Simulation summary

crystal & symmetry & method & result \\
\hline
NiAl2 & P-62m & MACE-MPA-0 (machine-learned potential) & unit-cell volume (9 atoms) 119.9 Å³; volume per atom 13.32 Å³ \\
cubic WMo$_2$Ru & Fm$\bar{3}$m, cubic & PET-OMAD-S (machine-learned potential) & volume of the unit cell (16 atoms) 240.7 Å³ \\